First-principles data

Rb4HgF6 (R-3c); DFT (r2SCAN); E_hull 0.0 meV atom⁻¹; cohesive energy (E_coh) 3.36 eV atom⁻¹; density 4.88 g/cm³; formation energy with SOC -2.565 eV atom⁻¹
Bi7Ta3O18 (P1); DFT (r2SCAN); E_hull 3 meV atom⁻¹; cohesive energy (E_coh) 5.27 eV atom⁻¹; density 9.28 g/cm³; formation energy with SOC -1.904 eV atom⁻¹; vs experiment: Bi7Ta3O18 (phase not stated): density = 9.395 g/cm³ (from XRD lattice parameters)